At the r2SCAN level, Sm3TaO7 in C2221, no. 20 shows a phonon contribution to the entropy (T = 50 K) of 21 J/(mol K), a phonon contribution to the entropy (T = 100 K) of 70 J/(mol K), a phonon contribution to the entropy (T = 200 K) of 168 J/(mol K), a phonon contribution to the entropy (T = 298 K) of 249 J/(mol K), a phonon contribution to the entropy (T = 600 K) of 417 J/(mol K) and a phonon contribution to the entropy (T = 1000 K) of 552 J/(mol K).
According to r2SCAN, ZrF4 in P42/m has a phonon contribution to the entropy (T = 50 K) of 4.5 J/(mol K), a phonon contribution to the entropy (T = 100 K) of 22.5 J/(mol K), a phonon contribution to the entropy (T = 200 K) of 66.5 J/(mol K), a phonon contribution to the entropy (T = 298 K) of 104.0 J/(mol K), a phonon contribution to the entropy (T = 600 K) of 182.0 J/(mol K) and a phonon contribution to the entropy (T = 1000 K) of 243.5 J/(mol K). As measured, ZrF4 (β, monoclinic, C2/c) has a standard entropy of 25 cal/(mol K) (single crystal, 298.15 K).
At the r2SCAN level, Ca5In2P6 in Pbam, no. 55 shows a phonon contribution to the entropy (T = 50 K) of 32 J/(mol K), a phonon contribution to the entropy (T = 100 K) of 120 J/(mol K), a phonon contribution to the entropy (T = 200 K) of 280 J/(mol K), a phonon contribution to the entropy (T = 298 K) of 395 J/(mol K), a phonon contribution to the entropy (T = 600 K) of 611 J/(mol K) and a phonon contribution to the entropy (T = 1000 K) of 775 J/(mol K).
According to r2SCAN, AgSe2 in Pnnm, no. 58 has a phonon contribution to the entropy (T = 50 K) of 24.6 J/(mol K), a phonon contribution to the entropy (T = 100 K) of 58.5 J/(mol K), a phonon contribution to the entropy (T = 200 K) of 103.2 J/(mol K), a phonon contribution to the entropy (T = 298 K) of 131.7 J/(mol K), a phonon contribution to the entropy (T = 600 K) of 183.0 J/(mol K) and a phonon contribution to the entropy (T = 1000 K) of 221.1 J/(mol K).
According to r2SCAN+U, DyNi(SO4)(OH)3 in Pnma, no. 62 has a phonon contribution to the entropy (T = 50 K) of 16 J/(mol K), a phonon contribution to the entropy (T = 100 K) of 52 J/(mol K), a phonon contribution to the entropy (T = 200 K) of 127 J/(mol K), a phonon contribution to the entropy (T = 298 K) of 195 J/(mol K), a phonon contribution to the entropy (T = 600 K) of 355 J/(mol K) and a phonon contribution to the entropy (T = 1000 K) of 494 J/(mol K).
At the r2SCAN+U level, Zn4MnO5 in P3m1 shows a phonon contribution to the entropy (T = 50 K) of 18 J/(mol K), a phonon contribution to the entropy (T = 100 K) of 63 J/(mol K), a phonon contribution to the entropy (T = 200 K) of 151 J/(mol K), a phonon contribution to the entropy (T = 298 K) of 224 J/(mol K), a phonon contribution to the entropy (T = 600 K) of 378 J/(mol K) and a phonon contribution to the entropy (T = 1000 K) of 501 J/(mol K).
At the r2SCAN level, HgBeSe2 in Pna21, no. 33 shows a phonon contribution to the entropy (T = 50 K) of 26.4 J/(mol K), a phonon contribution to the entropy (T = 100 K) of 59.2 J/(mol K), a phonon contribution to the entropy (T = 200 K) of 107.6 J/(mol K), a phonon contribution to the entropy (T = 298 K) of 141.6 J/(mol K), a phonon contribution to the entropy (T = 600 K) of 207.2 J/(mol K) and a phonon contribution to the entropy (T = 1000 K) of 257.2 J/(mol K).
At the r2SCAN+U level, Sr3CoInO6 in R-3c shows a phonon contribution to the entropy (T = 50 K) of 13 J/(mol K), a phonon contribution to the entropy (T = 100 K) of 57 J/(mol K), a phonon contribution to the entropy (T = 200 K) of 154 J/(mol K), a phonon contribution to the entropy (T = 298 K) of 236 J/(mol K), a phonon contribution to the entropy (T = 600 K) of 408 J/(mol K) and a phonon contribution to the entropy (T = 1000 K) of 543 J/(mol K).
At the r2SCAN+rVV10 level, rock salt strontium monotelluride (SrTe) shows a phonon contribution to the entropy (T = 50 K) of 15.4 J/(mol K), a phonon contribution to the entropy (T = 100 K) of 40.0 J/(mol K), a phonon contribution to the entropy (T = 200 K) of 71.4 J/(mol K), a phonon contribution to the entropy (T = 298 K) of 90.6 J/(mol K), a phonon contribution to the entropy (T = 600 K) of 125.2 J/(mol K) and a phonon contribution to the entropy (T = 1000 K) of 150.6 J/(mol K).
According to r2SCAN, calcium zirconium oxide (CaZrO3) in Cmcm, no. 63 has a phonon contribution to the entropy (T = 50 K) of 4.5 J/(mol K), a phonon contribution to the entropy (T = 100 K) of 20.5 J/(mol K), a phonon contribution to the entropy (T = 200 K) of 61.0 J/(mol K), a phonon contribution to the entropy (T = 298 K) of 96.5 J/(mol K), a phonon contribution to the entropy (T = 600 K) of 173.0 J/(mol K) and a phonon contribution to the entropy (T = 1000 K) of 234.5 J/(mol K). In the lab, CaZrO3 (orthorhombic, Pnma) shows a standard entropy of 100 J/(mol K).
According to r2SCAN+U, MnGa2TeO8 in Cmmm has a phonon contribution to the entropy (T = 50 K) of 6 J/(mol K), a phonon contribution to the entropy (T = 100 K) of 34 J/(mol K), a phonon contribution to the entropy (T = 200 K) of 112 J/(mol K), a phonon contribution to the entropy (T = 298 K) of 186 J/(mol K), a phonon contribution to the entropy (T = 600 K) of 358 J/(mol K) and a phonon contribution to the entropy (T = 1000 K) of 502 J/(mol K).
At the r2SCAN level, SrLa2SnO6 in R-3, no. 148 shows a phonon contribution to the entropy (T = 50 K) of 22 J/(mol K), a phonon contribution to the entropy (T = 100 K) of 73 J/(mol K), a phonon contribution to the entropy (T = 200 K) of 170 J/(mol K), a phonon contribution to the entropy (T = 298 K) of 246 J/(mol K), a phonon contribution to the entropy (T = 600 K) of 404 J/(mol K) and a phonon contribution to the entropy (T = 1000 K) of 527 J/(mol K).
At the r2SCAN level, CsMgH3 in R-3m shows a phonon contribution to the entropy (T = 50 K) of 15.0 J/(mol K), a phonon contribution to the entropy (T = 100 K) of 35.5 J/(mol K), a phonon contribution to the entropy (T = 200 K) of 66.0 J/(mol K), a phonon contribution to the entropy (T = 298 K) of 90.5 J/(mol K), a phonon contribution to the entropy (T = 600 K) of 152.0 J/(mol K) and a phonon contribution to the entropy (T = 1000 K) of 208.0 J/(mol K).
At the r2SCAN level, ordered MgSe0.2S0.8 in I4/mmm, no. 139 shows a phonon contribution to the entropy (T = 50 K) of 2.4 J/(mol K), a phonon contribution to the entropy (T = 100 K) of 13.2 J/(mol K), a phonon contribution to the entropy (T = 200 K) of 36.6 J/(mol K), a phonon contribution to the entropy (T = 298 K) of 53.8 J/(mol K), a phonon contribution to the entropy (T = 600 K) of 87.0 J/(mol K) and a phonon contribution to the entropy (T = 1000 K) of 112.0 J/(mol K).
According to r2SCAN+rVV10, SrLaCuTe2Se in Cmcm has a phonon contribution to the entropy (T = 50 K) of 44.4 J/(mol K), a phonon contribution to the entropy (T = 100 K) of 114.6 J/(mol K), a phonon contribution to the entropy (T = 200 K) of 207.6 J/(mol K), a phonon contribution to the entropy (T = 298 K) of 265.2 J/(mol K), a phonon contribution to the entropy (T = 600 K) of 368.4 J/(mol K) and a phonon contribution to the entropy (T = 1000 K) of 444.6 J/(mol K).
According to r2SCAN+U, rubidium vanadyl phosphate (RbVO(PO4)) in P212121, no. 19 has a phonon contribution to the entropy (T = 50 K) of 20.0 J/(mol K), a phonon contribution to the entropy (T = 100 K) of 56.0 J/(mol K), a phonon contribution to the entropy (T = 200 K) of 118.4 J/(mol K), a phonon contribution to the entropy (T = 298 K) of 168.0 J/(mol K), a phonon contribution to the entropy (T = 600 K) of 278.4 J/(mol K) and a phonon contribution to the entropy (T = 1000 K) of 372.8 J/(mol K).